DFT results

r²SCAN predicts that Ba3Co(CN)3 [P63/m] (at 300 K) has a cutoff frequency for 50% of the phonon heat transport of 37 cm^-1 and a cutoff frequency for 90% of the phonon heat transport of 92 cm^-1.
r²SCAN predicts that MgF2 [I41/amd] (at T = 300 K) has a cutoff frequency for 50% of the phonon heat transport of 112 cm^-1 and a cutoff frequency for 90% of the phonon heat transport of 287 cm^-1.
r2SCAN+rVV10 gives LaHICl [P63mc] (at T = 300 K) a cutoff frequency for 50% of the phonon heat transport of 47 cm^-1 and a cutoff frequency for 90% of the phonon heat transport of 114 cm^-1.
r²SCAN predicts that Li2CdSiO4 [Pnma] (at 300 K) has a cutoff frequency for 50% of the phonon heat transport of 51 cm^-1 and a cutoff frequency for 90% of the phonon heat transport of 170 cm^-1.
r²SCAN gives orthorhombic Ba2SiO4 (at T = 300 K) a cutoff frequency for 50% of the phonon heat transport of 47 cm^-1 and a cutoff frequency for 90% of the phonon heat transport of 240 cm^-1.
r²SCAN predicts that ordered NiGe0.75Si0.25 [P21/m] (at T = 300 K) has a cutoff frequency for 50% of the phonon heat transport of 69 cm^-1 and a cutoff frequency for 90% of the phonon heat transport of 145 cm^-1.
r²SCAN predicts that ordered In0.125Ga0.875As [F-43m] (at T = 300 K) has a cutoff frequency for 50% of the phonon heat transport of 49 cm^-1 and a cutoff frequency for 90% of the phonon heat transport of 114 cm^-1.
r²SCAN predicts that SrAl2P2 [P63/mmc] (at T = 600 K) has a cutoff frequency for 50% of the phonon heat transport of 75 cm^-1 and a cutoff frequency for 90% of the phonon heat transport of 204 cm^-1.
r²SCAN gives Bi3Al5S12 [Ia-3d] (at 300 K) a cutoff frequency for 50% of the phonon heat transport of 51 cm^-1 and a cutoff frequency for 90% of the phonon heat transport of 283 cm^-1.
r2SCAN+rVV10 gives NaSnN [P63mc] (at T = 300 K) a cutoff frequency for 50% of the phonon heat transport of 96 cm^-1 and a cutoff frequency for 90% of the phonon heat transport of 161 cm^-1.
r2SCAN+U predicts that NiSeO3 [Pnma] (at T = 600 K) has a cutoff frequency for 50% of the phonon heat transport of 82 cm^-1 and a cutoff frequency for 90% of the phonon heat transport of 219 cm^-1.
r²SCAN predicts that Cu2MgO4 [R3m] (at T = 600 K) has a cutoff frequency for 50% of the phonon heat transport of 72 cm^-1 and a cutoff frequency for 90% of the phonon heat transport of 179 cm^-1.
r2SCAN+rVV10 gives SbTe [P-3m1] (at T = 300 K) a cutoff frequency for 50% of the phonon heat transport of 39 cm^-1 and a cutoff frequency for 90% of the phonon heat transport of 112 cm^-1.
r2SCAN+rVV10 gives KMnAs [P4/nmm] (at T = 300 K) a cutoff frequency for 50% of the phonon heat transport of 62 cm^-1 and a cutoff frequency for 90% of the phonon heat transport of 139 cm^-1.
r²SCAN gives Dy3CuSiS7 [P63] (at 300 K) a cutoff frequency for 50% of the phonon heat transport of 39 cm^-1 and a cutoff frequency for 90% of the phonon heat transport of 92 cm^-1.
r²SCAN gives BaSrV4N8 [P-31m] (at T = 300 K) a cutoff frequency for 50% of the phonon heat transport of 58 cm^-1 and a cutoff frequency for 90% of the phonon heat transport of 299 cm^-1.
r2SCAN+U predicts that Fe(SeO4)F [C2/c] (at T = 600 K) has a cutoff frequency for 50% of the phonon heat transport of 67 cm^-1 and a cutoff frequency for 90% of the phonon heat transport of 319 cm^-1.
r²SCAN predicts that Ca4RuO6 [R-3c] (at 600 K) has a cutoff frequency for 50% of the phonon heat transport of 80 cm^-1 and a cutoff frequency for 90% of the phonon heat transport of 288 cm^-1.
r²SCAN predicts that CaCoOS [P63mc] (at T = 300 K) has a cutoff frequency for 50% of the phonon heat transport of 79 cm^-1 and a cutoff frequency for 90% of the phonon heat transport of 177 cm^-1.
r²SCAN predicts that SrZrTeO6 [P312] (at T = 300 K) has a cutoff frequency for 50% of the phonon heat transport of 65 cm^-1 and a cutoff frequency for 90% of the phonon heat transport of 170 cm^-1.
r²SCAN predicts that Mg2NiCr3S8 [R-3m] (at 300 K) has a cutoff frequency for 50% of the phonon heat transport of 60 cm^-1 and a cutoff frequency for 90% of the phonon heat transport of 173 cm^-1.
r²SCAN gives tetragonal Pt2Si (at T = 600 K) a cutoff frequency for 50% of the phonon heat transport of 93 cm^-1 and a cutoff frequency for 90% of the phonon heat transport of 143 cm^-1.
r²SCAN predicts that garnet-type Sr3In2Ge3O12 (at T = 600 K) has a cutoff frequency for 50% of the phonon heat transport of 45 cm^-1 and a cutoff frequency for 90% of the phonon heat transport of 155 cm^-1.
r²SCAN predicts that orthorhombic LuAlO3 (at T = 300 K) has a cutoff frequency for 50% of the phonon heat transport of 72 cm^-1 and a cutoff frequency for 90% of the phonon heat transport of 297 cm^-1.
r²SCAN gives Ca5Sn2P6 [Pbam] (at T = 600 K) a cutoff frequency for 50% of the phonon heat transport of 52 cm^-1 and a cutoff frequency for 90% of the phonon heat transport of 146 cm^-1.
r2SCAN+U predicts that CaFe2O4 [Cmcm] (at T = 600 K) has a cutoff frequency for 50% of the phonon heat transport of 89 cm^-1 and a cutoff frequency for 90% of the phonon heat transport of 297 cm^-1.
r2SCAN+rVV10 predicts that Lu2Se3 [Fddd] (at T = 600 K) has a cutoff frequency for 50% of the phonon heat transport of 34 cm^-1 and a cutoff frequency for 90% of the phonon heat transport of 74 cm^-1.
r²SCAN predicts that PtTiO4 [I41md] (at T = 300 K) has a cutoff frequency for 50% of the phonon heat transport of 77 cm^-1 and a cutoff frequency for 90% of the phonon heat transport of 181 cm^-1.
r²SCAN predicts that Mg2Pb [Fm-3m] (at T = 300 K) has a cutoff frequency for 50% of the phonon heat transport of 52 cm^-1 and a cutoff frequency for 90% of the phonon heat transport of 176 cm^-1.
r²SCAN predicts that cristobalite-type PON [I212121] (at T = 300 K) has a cutoff frequency for 50% of the phonon heat transport of 129 cm^-1 and a cutoff frequency for 90% of the phonon heat transport of 293 cm^-1.
r2SCAN+U+rVV10 gives FeIrBr6 [P-31c] (at 600 K) a cutoff frequency for 50% of the phonon heat transport of 35 cm^-1 and a cutoff frequency for 90% of the phonon heat transport of 70 cm^-1.
r2SCAN+rVV10 gives Sr2MgSbAs [Cmc21] (at T = 300 K) a cutoff frequency for 50% of the phonon heat transport of 42 cm^-1 and a cutoff frequency for 90% of the phonon heat transport of 101 cm^-1.